First-principles data

HfTiGa2 in P4/mmm / GGA-PBE / unit cell volume 68.68 Å³ / number of formula units Z 1
BaGa2O4 in P21, monoclinic / r²SCAN / cell volume (Z = 4) 442.0 Å³
MnSO4 in Fdd2, orthorhombic / r2SCAN+U / conventional cell volume 633.6 Å³ / number of atoms in the cell 48 / volume per atom 13.20 Å³
Pd3S2 in R32, rhombohedral / r²SCAN / unit cell volume (hexagonal axes, Z = 3) 257.6 Å³
Be3GeP2Te2 in P-4m2, tetragonal / r2SCAN+rVV10 / unit cell volume 157.4 Å³ / number of atoms in the cell 8 / volume per atom 19.68 Å³
ScZnGa4 in Immm, orthorhombic / r²SCAN / unit cell volume 203.3 Å³ / number of atoms in the cell 12 / volume per atom 16.94 Å³
Ti2CoNi in P4/mmm, tetragonal / r²SCAN / conventional cell volume (Z = 1) 53.40 Å³ / volume per atom 13.35 Å³
LiB2C2 in Pnnm / r²SCAN / unit-cell volume (10 atoms) 89.60 Å³
Y2ZnSn in P21/m / r²SCAN / unit cell volume 206.2 Å³ / number of formula units Z 2
ordered Zr0.5Ti0.5O2 in P-421m, tetragonal / PET-OMat-S (machine-learned potential) / cell volume V 142.4 Å³ / number of atoms in the cell 12
monoclinic HfO2 / GGA-PBE / cell volume 141.8 Å³ / number of atoms in the cell 12 / volume per atom 11.81 Å³
TaWCN in P3m1, trigonal / GGA-PBE / volume of the unit cell (Z = 1) 43.22 Å³ / volume per atom 10.81 Å³
AlPO4·2H2O in P21/c / r²SCAN / unit cell volume 415.7 Å³ / number of formula units Z 4
Sr2MnWO6 in P21/c / r2SCAN+U+rVV10 / volume of the unit cell (20 atoms) 256.6 Å³
GdIr2 in Fd-3m / AM05 / cell volume 421.9 Å³ / number of atoms in the cell 24 / volume per atom 17.58 Å³
BaRh2Sn in P63/mmc, hexagonal / GGA-PBEsol / unit cell volume 196.5 Å³ / number of formula units Z 2
Nb2W5 in R-3m, rhombohedral / SevenNet-0 (machine-learned potential) / volume of the unit cell (hexagonal axes) 351.3 Å³ / number of atoms in the cell 21
Na2RuONBr5 in Pnma, orthorhombic / r2SCAN+rVV10 / unit cell volume 1024 Å³ / number of atoms in the cell 40
Ta5NbN6 in P-62m / GGA-PBEsol / volume of the unit cell 134.3 Å³ / number of atoms in the cell 12
KTlWO4 in P212121 / r2SCAN+rVV10 / unit cell volume 514.1 Å³ / number of formula units Z 4
AgBiSe2 in P4/mmm / PW91 / cell volume V (Z = 1) 101.3 Å³
UNi2B2C in I4/mmm, tetragonal / r²SCAN / cell volume (Z = 2) 129.2 Å³
Pt3ZnS4O2 in Amm2, orthorhombic / SevenNet-0 (machine-learned potential) / volume of the conventional unit cell 320.7 Å³ / number of atoms in the cell 20
Y2In3Ga2 in Cmmm, orthorhombic / r²SCAN / cell volume (14 atoms) 333.3 Å³